Simulation summary

compound; symmetry; theory; result
orthorhombic O4Pb2Ti; Pnma, orthorhombic; r2SCAN; "cell volume V 498.1 Å³; number of atoms in the cell 28"
B2 YIr; Pm-3m; RPBE; "cell volume V 41.30 Å³; number of atoms in the cell 2"
NaCsGeF6; F-43m; PBEsol; "cell volume V 610.6 Å³; number of atoms in the cell 36"
orthorhombic Al2GeMgN4; Pmn21, orthorhombic; HSE06; cell volume V (Z = 2) 176.2 Å³
tetragonal Pb4SSe2Te; P-4m2, tetragonal; PBEsol+U+SOC; cell volume V (8 atoms) 316.2 Å³
HgS; P3m1; PBEsol; "cell volume V 710.3 Å³; number of formula units Z 14; volume per atom 25.37 Å³"
monoclinic GeSi5; P2/m, monoclinic; PET-OMAD-S (machine-learned potential); cell volume V (12 atoms) 245.0 Å³
tetragonal Cs3O4Re; I-42m, tetragonal; r2SCAN+D3(BJ); "cell volume V (Z = 2) 376.7 Å³; volume per atom 23.55 Å³"
TlFeTeO6; P-31c; r2SCAN+U; "cell volume V 220.1 Å³; number of atoms in the cell 18"
orthorhombic C2HfTi; Pmmn, orthorhombic; AM05; "cell volume V 88.89 Å³; number of atoms in the cell 8"
Si4P2S5; P42/mcm; r2SCAN; cell volume V (Z = 4) 1700 Å³
orthorhombic As2Au2Ba3; Immm, orthorhombic; PBE; "cell volume V 437.5 Å³; number of formula units Z 2"
trigonal CuIO6Sr; P312, trigonal; SevenNet-0+D3(BJ) (machine-learned potential); "cell volume V 124.4 Å³; number of atoms in the cell 9"
tetragonal Cl4KTl; I41/a, tetragonal; PBEsol; "cell volume V 722.9 Å³; number of atoms in the cell 24; volume per atom 30.12 Å³"
monoclinic Br8GeSn2Sr; P2/m, monoclinic; r2SCAN+rVV10; "cell volume V 404.2 Å³; number of formula units Z 1"
tetragonal CuHfTi; I4mm, tetragonal; r2SCAN; cell volume V (6 atoms) 101.1 Å³